formula & symmetry & system & theory & result \\
\hline
tetragonal HgZnZr2Sc8 & I4/mmm & - & HSE06 & density of electronic states g(E) within roughly 0.4 eV on either side of the Fermi level 0.962 states/eV per atom \\
Sn3SiCGe3 & Amm2 & - & PBEsol & density of electronic states g(E) within roughly 0.4 eV on either side of the Fermi level 0.236 states/eV per atom; GH 27.19 GPa; Young's modulus E in the Hill approximation 71.29 GPa; frequency of the highest optical mode at Γ in the computed cell 488.3 cm^-1; νH 0.311; HV (empirical estimate) 4.105 GPa \\
tetragonal Bi2InSr & P4/mmm & - & r²SCAN & density of electronic states g(E) within roughly 0.4 eV on either side of the Fermi level 0.395 states/eV per atom \\
orthorhombic Ni4YCaSi4 & Cmmm & - & HSE06 & density of electronic states g(E) within roughly 0.4 eV on either side of the Fermi level 0.422 states/eV per atom \\
SrAu2Cu & R-3m & Ag substituting for Cu, 1 in 8 & r²SCAN+rVV10 & density of electronic states g(E) within roughly 0.4 eV on either side of the Fermi level 0.267 states/eV per atom \\
orthorhombic Sc5Te2 & Cmcm & neutral Sc monovacancy (V_Sc) (site 2 of 5), 28-atom supercell & LDA & density of electronic states g(E) within roughly 0.4 eV on either side of the Fermi level 1.050 states/eV per atom \\
MgAgSn & I4/mmm & neutral Mg vacancy, 30-atom cell & HSE06 & density of electronic states g(E) within roughly 0.4 eV on either side of the Fermi level 0.320 states/eV per atom \\
orthorhombic Ni5Ge2 & Cccm & - & MS2 & density of electronic states g(E) within roughly 0.4 eV on either side of the Fermi level 0.698 states/eV per atom \\
Pt2PdAl & Fmmm & Sn substituting for Al, 1 in 8 & r²SCAN-L & density of electronic states g(E) within roughly 0.4 eV on either side of the Fermi level 0.548 states/eV per atom \\
orthorhombic Ti2CaO4 & Cmcm & - & GFN1-xTB (tight binding) & density of electronic states g(E) within roughly 0.4 eV on either side of the Fermi level 0.847 states/eV per atom \\
tetragonal Pt3IrBa2Ge4 & P-4m2 & - & optB88-vdW & density of electronic states g(E) within roughly 0.4 eV on either side of the Fermi level 0.577 states/eV per atom \\
Fe11Si5 & Pm-3m & - & PBEsol+SOC & density of electronic states g(E) within roughly 0.4 eV on either side of the Fermi level 0.812 states/eV per atom; largest atomic spin magnetic moment 2.554 μB; magnitude of the largest atomic orbital magnetic moment 0.048 μB \\